DFT results

MoCo3B2 in #191 by PET-OMat-S (machine-learned potential) => unit cell volume (Z = 1) 58.14 Å³